PET-MAD-S 1.6 (machine-learned potential) predicts that NaAgIn2Se4 [C2] has a conventional cell volume of 466.6 Å³, a number of formula units Z of 2 and a volume per atom of 29.16 Å³. r²SCAN predicts that Nb2Zr2C3 [R3m] has a conventional cell volume (hexagonal axes, 21 atoms) of 285.8 Å³ and a volume per atom of 13.61 Å³. r²SCAN gives Sr3Rh2Sn7 [Cmmm] a conventional cell volume (Z = 2) of 637.7 Å³. MS2 predicts that rock-salt ScN [Fm-3m] has a conventional cell volume of 90.84 Å³, a number of atoms in the cell of 8 and a volume per atom of 11.36 Å³. SevenNet-0 (machine-learned potential) predicts that CaCu3PdZn2 [Fmm2] has a conventional cell volume (28 atoms) of 438.6 Å³ and a volume per atom of 15.66 Å³. BEEF-vdW predicts that AgSbSn [I4mm] has a conventional cell volume of 151.1 Å³ and a number of formula units Z of 2. HSEsol gives Ag15Cd8InSi8Se24S8 [P1] a conventional cell volume of 1546 Å³ and a number of atoms in the cell of 64. PBE predicts that Sc2Al3BN6 [Cm] has a conventional cell volume (24 atoms) of 260.5 Å³.